First-principles data

[DFT (r2SCAN)] orthorhombic BaSrMg2Zn2N4 in Amm2, no. 38: conventional cell volume = 350.5 Å³, number of formula units Z = 2, volume per atom = 17.53 Å³
[PET-OMAD-S (machine-learned potential)] MnP-type PtGe: cell volume V (Z = 4) = 129.1 Å³
[DFT-PBEsol] orthorhombic SrMg2Ti2O7 in Imm2, no. 44: cell volume V = 264.8 Å³, number of formula units Z = 2
[r²SCAN-L] Pt3Al in Pm-3m: volume of the conventional unit cell (4 atoms) = 60.07 Å³
[DFT (r2SCAN)] monoclinic KGaSn2O6 in C2/m, no. 12: cell volume (40 atoms) = 562.0 Å³, volume per atom = 14.05 Å³
[r²SCAN+rVV10] rhombohedral La2Th3 in R-3m, no. 166: volume of the conventional unit cell (hexagonal axes, Z = 3) = 491.4 Å³
[r²SCAN+rVV10] monoclinic CoRhTe2Br2 in Pm, no. 6: unit cell volume (6 atoms) = 146.3 Å³, volume per atom = 24.38 Å³
[DFT (r2SCAN)] tetragonal V2GaAl5 in P4/mmm, no. 123: conventional cell volume = 115.4 Å³, number of formula units Z = 1
[DFT (r2SCAN)] orthorhombic YCo2B2 in Fddd, no. 70: conventional cell volume = 475.6 Å³, number of atoms in the cell = 40, volume per atom = 11.89 Å³
[PW91] alpha-LiGaO2 in R-3m: cell volume V (hexagonal axes) = 110.0 Å³, number of atoms in the cell = 12
[DFT-PBE] WRe in Pm-3m: volume of the unit cell = 30.93 Å³, number of formula units Z = 1, volume per atom = 15.46 Å³
[r²SCAN+U] monoclinic CrRuO4 in C2/m, no. 12: volume of the conventional unit cell (24 atoms) = 242.4 Å³
[r²SCAN+U] orthorhombic Ca2VO4 in Cmce, no. 64: cell volume (Z = 4) = 332.1 Å³, volume per atom = 11.86 Å³
[DFT (LDA)] rhombohedral Pb2SSe in R-3m, no. 166: volume of the unit cell (hexagonal axes, 12 atoms) = 313.3 Å³
[OFR2] hexagonal ScAuGa in P-6m2, no. 187: volume of the unit cell = 107.7 Å³, number of atoms in the cell = 6
[r²SCAN+rVV10] monoclinic Rb2Ag2PaSe4 in C2/m, no. 12: unit cell volume (Z = 2) = 506.2 Å³
[GFN1-xTB (tight binding)] rhombohedral InGa3As3Bi in R3m, no. 160: volume of the unit cell (hexagonal axes, 24 atoms) = 658.5 Å³
[DFT (r2SCAN)] monoclinic Rb4In4PoTe3 in Cm, no. 8: cell volume V (Z = 2) = 968.6 Å³
[PET-OMat-S (machine-learned potential)] orthorhombic Ta2NbSi6 in C222, no. 21: cell volume V (18 atoms) = 265.1 Å³
[r²SCAN+rVV10] NiTeSe in Cm: unit cell volume (12 atoms) = 252.2 Å³, volume per atom = 21.02 Å³
[BLYP] HfWSn in I4/mmm: volume of the unit cell (12 atoms) = 264.4 Å³
[hybrid DFT (HSE06)] ErVO4 in I41/amd: conventional cell volume (24 atoms) = 310.6 Å³
[PET-OMat-S (machine-learned potential)] hexagonal MoRu4Co in P-6m2, no. 187: unit cell volume = 81.98 Å³, number of atoms in the cell = 6
[DFT (r2SCAN)] monoclinic KLa2OsO6 in P2_1/c, no. 14: cell volume V (20 atoms) = 299.6 Å³, volume per atom = 14.98 Å³
[rigid-ion Morse (force field)] tetragonal GeSnO4 in P-4m2, no. 115: conventional cell volume = 67.90 Å³, number of formula units Z = 1
[DFT (LDA)] La2SnH in P4/nmm: unit cell volume = 193.3 Å³, number of formula units Z = 2, volume per atom = 24.16 Å³
[PET-OMat-S (machine-learned potential)] cubic Mo3Au in Pm-3n, no. 223: unit cell volume (Z = 2) = 128.8 Å³, volume per atom = 16.09 Å³
[DFT (r2SCAN)] LiAgZn4Al2O8 in P21/c: cell volume (Z = 4) = 750.7 Å³
[r²SCAN+D3] BaCuSeF in P4/nmm: volume of the conventional unit cell = 160.5 Å³, number of formula units Z = 2, volume per atom = 20.06 Å³
[hybrid DFT (HSE06)] orthorhombic TiTaB2 in Amm2, no. 38: volume of the conventional unit cell (8 atoms) = 86.30 Å³
[HSEsol] BaCd18Zn17Se36 in P-4m2: unit cell volume = 1836 Å³, number of atoms in the cell = 72
[PBE+D3(BJ)] WSSe in R3m: conventional cell volume (hexagonal axes) = 166.2 Å³, number of atoms in the cell = 9, volume per atom = 18.46 Å³